Calculated properties

r2SCAN+rVV10 gives Sn$_3$AsTe$_2$ (P-3m1, #164) a plasma frequency ω$_p$ along a of 4.81 eV, a plasma energy along the b direction of 4.81 eV, a c-axis plasma frequency of 4.48 eV and an ω$_p$ (maximum over directions) of 4.81 eV.
DFT (r2SCAN) predicts that YSbTe$_4$ (P4/nmm, #129) has a plasma frequency ω$_p$ along a of 8.31 eV, a plasma energy along the b direction of 8.31 eV, a c-axis plasma frequency of 0.60 eV and a ħω_p,max − ħω_p,min (r²SCAN) of 7.71 eV.